{"formula": "tetragonal Ba2Bi4Ga", "sg": "I4/mmm", "xc": "r²SCAN+rVV10", "states at Fermi level with spin-orbit coupling [per eV per atom]": 0.44}
{"formula": "monoclinic CuLa8Sn2", "sg": "C2/m", "xc": "r2SCAN meta-GGA", "states at Fermi level with spin-orbit coupling [per eV per atom]": 0.96}
{"formula": "Th5Np3S8", "sg": "R-3m", "xc": "r2SCAN meta-GGA", "states at Fermi level with spin-orbit coupling [per eV per atom]": 0.55}
{"formula": "hexagonal Bi2GaHf6", "sg": "P-62m", "xc": "r2SCAN meta-GGA", "states at Fermi level with spin-orbit coupling [per eV per atom]": 0.29}
{"formula": "lacunar spinel GaSe8Ta4", "xc": "r2SCAN meta-GGA", "states at Fermi level with spin-orbit coupling [per eV per atom]": 0.58}
{"formula": "orthorhombic Au9Ca3Si2", "sg": "Pnnm", "xc": "r2SCAN meta-GGA", "states at Fermi level with spin-orbit coupling [per eV per atom]": 0.33}
{"formula": "Np3(SH)S5", "sg": "Cmc21", "xc": "r2SCAN meta-GGA", "states at Fermi level with spin-orbit coupling [per eV per atom]": 0.44}
{"formula": "hexagonal BiC2Y4Zn", "sg": "P-6m2", "xc": "r2SCAN meta-GGA", "states at Fermi level with spin-orbit coupling [per eV per atom]": 0.28}
{"formula": "tetragonal B2Co2Ta", "sg": "I4/mmm", "xc": "r2SCAN meta-GGA", "states at Fermi level with spin-orbit coupling [per eV per atom]": 0.49, "cohesive energy with spin-orbit coupling [eV/atom]": 6.33}
{"formula": "tetragonal Bi2HfMgPt2", "sg": "I-42d", "xc": "r2SCAN meta-GGA", "states at Fermi level with spin-orbit coupling [per eV per atom]": 0.05}
{"formula": "tetragonal Cu2Pt5Y2Zn", "sg": "P4/mbm", "xc": "r2SCAN meta-GGA", "states at Fermi level with spin-orbit coupling [per eV per atom]": 0.35, "cohesive energy with spin-orbit coupling [eV/atom]": 5.12}
{"formula": "La6SnP2Se3", "sg": "C2/m", "xc": "r²SCAN+rVV10", "states at Fermi level with spin-orbit coupling [per eV per atom]": 0.35}